formula, symmetry, system, theory, result
SrCaCdP2, Cmc21, at 600 K, r2SCAN+rVV10, median mean free path of heat-carrying phonons 23 nm; median speed of heat-carrying phonons 2.6 km s⁻¹; median heat-carrier lifetime 7.2 ps
IrTl2KCl8, P2/m, -, HSE06 hybrid DFT, calculated fundamental gap including spin–orbit effects 0.00 eV
SnNiSc, Pnma, -, r2SCAN+rVV10, shear elastic modulus 45 GPa; Young modulus 119 GPa
Li3PaTi2Te6, C2/m, -, HSE06 hybrid DFT, calculated minimum direct band gap 1.02 eV
zinc metatitanate (ZnTiO3), R-3c, holes, r2SCAN with spin–orbit coupling, (PF/τ)_max (300 K) 20 ×10¹⁰ W/(m K² s); (PF/τ)_max (600 K) 53 ×10¹⁰ W/(m K² s); (PF/τ)_max (900 K) 78 ×10¹⁰ W/(m K² s)
MgRbSbS3, P21/m, -, r2SCAN+rVV10, volume 29.3 Å^3/atom
ordered In0.6Al0.4P0.4As0.6, Cm, -, HSE06 hybrid DFT, lattice parameter along the a axis 7.154 Å; length of lattice vector b 4.131 Å; lattice parameter c 17.09 Å; volumetric mass density 4.548 g/cm³; mean nearest-neighbour (NN) spacing 2.497 Å; avg. distance from Al to its 4 NNs 2.479 Å
BiPd6Sb2, P-62m, -, r2SCAN meta-GGA, calculated energy band gap 0.00 eV
ordered CdTe0.75Se0.25, R3m, "Cd-site Li, site 3a at 0 0 0, in the growth that favours it most", r2SCAN+rVV10 with HSE06 band edges, formation energy (EF = Eg/2) 0.30 eV
C16H12B2Mn2O6, P21/c, -, r2SCAN+rVV10 shifted to the HSE06 gap, photon energy at which the direct absorption coefficient reaches 1 μm⁻¹ 4.36 eV; calculated onset–gap separation (E_onset − E_gap) 0.00 eV; photon energy at which the direct absorption coefficient reaches 10 μm⁻¹ 4.36 eV; absorption coefficient at 589 nm from direct transitions 0.00 per μm; theoretical maximum power conversion efficiency of a 0.5 μm thick solar cell from direct absorption 0.0 %
MoTe4Br, P-1, -, "r2SCAN+rVV10 with the gap of HSE06, with independent particles", Im(ñ) of the film at 193 nm 1.43; film refractive index at 193 nm 1.53
ilmenite lithium niobate, -, O-site F, r2SCAN with HSE06 band edges, "PL FWHM (300 K, hole capture, initial charge 0) 0.73 eV"
B2 GaCo, -, -, r2SCAN meta-GGA, imaginary part of the interband dielectric function at 3 eV 8.8; imaginary part of the interband dielectric function at 5 eV 13
LuAgRb2F6, I4/m, -, r2SCAN meta-GGA, conduction-band density-of-states effective mass 0.54 m0; Nc at 300 K 1e+19 per cm³; energy separation between the two lowest conduction bands 3.24 eV; hole effective mass mp* 4.4 m0; effective hole mass for density of states calculations 14 m0; effective density of states at the valence band edge at 300 K 1.2e+21 per cm³
NaKAs3, Fmmm, -, r2SCAN+rVV10, ΔE_hull 23 meV/atom; cohesive energy 2.71 eV per atom; volumetric mass density 3.54 g/cm³
Y0.631Sc0.369N, Fm-3m, random solid solution, r2SCAN meta-GGA, mean nearest-neighbour Sc–N distance 2.34 Å; mean nearest-neighbour Y–N distance 2.41 Å